First-principles data

Crystal	Space group	Functional	Result
monoclinic Ba5Pt5Zn2	C2/m	DFT (r2SCAN)	mean Bader basin volume V_Bader of Ba 26.5 Å3; mean Bader basin volume V_Bader of Pt 32.7 Å3; mean Bader basin volume V_Bader of Zn 18.5 Å3
orthorhombic Sr2NiPd2	Immm	DFT (r2SCAN)	mean Bader basin volume V_Bader of Sr 19.6 Å3; mean Bader basin volume V_Bader of Ni 21.5 Å3; mean Bader basin volume V_Bader of Pd 26.0 Å3
cubic TiFe4Pt	F-43m	DFT (r2SCAN)	mean Bader basin volume V_Bader of Ti 10.0 Å3; mean Bader basin volume V_Bader of Fe 11.9 Å3; mean Bader basin volume V_Bader of Pt 20.6 Å3
tetragonal Ag2CdCl4	I-42m	r²SCAN+rVV10	mean Bader basin volume V_Bader of Ag 23.1 Å3; mean Bader basin volume V_Bader of Cd 19.7 Å3; mean Bader basin volume V_Bader of Cl 29.2 Å3